DFT results

At the r2SCAN+rVV10 level, Lu$_4$PNCl$_4$ (P$\bar{3}$m1, #164) shows a cell volume (10 atoms) of 208.3 Å³.

At the r2SCAN+D3(BJ) level, P$_4$Se$_3$S$_3$ (P2$_1$, #4) shows a cell volume of 478.8 Å³ and a number of formula units Z of 2.